Calculated properties

## barium strontium cadmium phosphide BaSrCdP₂ (space group Cmc2₁)
PBEsol results
hole mass (harmonic mean over directions): 0.333 m_e
shear modulus (Hill average): 28.73 GPa
Young's modulus (Hill average): 71.43 GPa
Poisson's ratio (Hill average): 0.243
longitudinal speed of sound in a polycrystal: 4.191 km/s

## lead hafnium oxide Pb₂Hf₇O₁₆ (space group R3̄), shear strain of +1.8% between the [11̄00] and [0001] directions
PBEsol results
remark: doubtful
hole mass (harmonic mean over directions): 1.018 m_e

## C₉H₄ClN₃S₂ (space group P2₁/c)
rVV10 results
hole mass (harmonic mean over directions): 2.835 m_e
shear modulus (Hill average): 4.30 GPa
Young's modulus (Hill average): 11.72 GPa
Poisson's ratio (Hill average): 0.363

## RbTlCu₄Cl₄I₂ (space group Pm)
SG4 results
remark: doubtful
hole mass (harmonic mean over directions): 6.793 m_e